B-tantala in C2/c
functional: r2SCAN meta-GGA
crystallographic density Dx: 8.75 g/cm³
formation energy with respect to competing phases: -111 meV per atom
cohesive energy of the solid: 7.35 eV/atom
measured: Ta2O5 (phase not stated): density = 8.2 g/cm³ (given as specific gravity); Ta2O5 (rhombic): cohesive energy = 7.1745 eV per atom (0 K)

barium calcium lanthanum silicide Ba3Ca2LaSi3 in P4/nmm
functional: DFT (PBE)
crystallographic density Dx: 3.88 g/cm³
formation energy with respect to competing phases: 45 meV per atom
cohesive energy of the solid: 3.46 eV/atom
electronic DOS g(EF): 0.47 per eV per atom

HfTaW6Mo intermetallic in P-3m1
functional: r2SCAN meta-GGA
crystallographic density Dx: 17.47 g/cm³
cohesive energy of the solid: 7.57 eV/atom
electronic DOS g(EF): 0.46 per eV per atom

copper aluminum silicide Cu5Al4Si in C2/m
functional: r2SCAN meta-GGA
crystallographic density Dx: 5.36 g/cm³
formation energy with respect to competing phases: 92 meV per atom
cohesive energy of the solid: 3.97 eV/atom
electronic DOS g(EF): 0.21 per eV per atom

magnesium scandium aluminum oxide MgScAlO4 in P2/m
functional: r2SCAN+rVV10
crystallographic density Dx: 3.57 g/cm³
formation energy with respect to competing phases: 39 meV per atom
cohesive energy of the solid: 6.47 eV/atom

yttrium niobium carbide YNbC2 in P63/mmc, without spin polarization
functional: r2SCAN meta-GGA
crystallographic density Dx: 6.34 g/cm³
cohesive energy of the solid: 6.94 eV/atom
electronic DOS g(EF): 0.31 per eV per atom

NbGa2Al in I4/mmm
functional: r2SCAN meta-GGA
crystallographic density Dx: 6.93 g/cm³
cohesive energy of the solid: 4.30 eV/atom
electronic DOS g(EF): 0.141 per eV per atom

Sc2Zn3In in R-3m
functional: DFT (PBE)
crystallographic density Dx: 5.96 g/cm³
formation energy with respect to competing phases: 56 meV per atom
cohesive energy of the solid: 2.63 eV/atom
electronic DOS g(EF): 0.99 per eV per atom

GdAu5Cd intermetallic in I-4m2
functional: r2SCAN meta-GGA
crystallographic density Dx: 15.04 g/cm³
formation energy with respect to competing phases: 10 meV per atom
cohesive energy of the solid: 3.65 eV/atom
electronic DOS g(EF): 0.35 per eV per atom

titanium tantalum carbide TiTaC2 in P4/mmm
functional: DFT (PBEsol)
crystallographic density Dx: 10.03 g/cm³
mean nearest-neighbor separation: 2.184 Å
unit-cell parameter a: 3.095 Å
c-axis length: 4.369 Å
mean bond length between the Ta site and its 6 nearest neighbours: 2.187 Å

titanium vanadium carbide TiV3C4 in Pm-3m
functional: r2SCAN meta-GGA
crystallographic density Dx: 5.62 g/cm³
formation energy with respect to competing phases: 65 meV per atom
cohesive energy of the solid: 6.78 eV/atom
electronic DOS g(EF): 0.49 per eV per atom

B-V2O5 in C2/c
functional: r2SCAN meta-GGA
crystallographic density Dx: 4.23 g/cm³
formation energy with respect to competing phases: 49 meV per atom
cohesive energy of the solid: 5.79 eV/atom
measured: V2O5 (Pmmn): cohesive energy = 5.6292 eV per atom (0 K); V2O5 (rhombic, Pmmn): density = 3.357 g/cm³ (291 K)